Calculated properties

* AlInO3 in R-3: r2SCAN meta-GGA enthalpy of formation -2.5 eV/atom
* AgPt3Fe2 in P4/mmm: r2SCAN meta-GGA enthalpy of formation -0.3 eV/atom
* HfSnGe2O7 in C2: r2SCAN meta-GGA enthalpy of formation -2.2 eV/atom
* palladium cobaltate delafossite: r2SCAN+U enthalpy of formation -1.0 eV/atom
* Ga5Pt3Y2 in Cmc21: r2SCAN meta-GGA enthalpy of formation -1.0 eV/atom
* GdRbTe2O8 in C2/c: r2SCAN meta-GGA enthalpy of formation -1.8 eV/atom
* Mo4Sr2SiGe3C2 in I4mm: DFT (PBEsol) enthalpy of formation -0.3 eV/atom
* Ca2SrBa5 in Cmcm: r2SCAN meta-GGA enthalpy of formation 0.0 eV/atom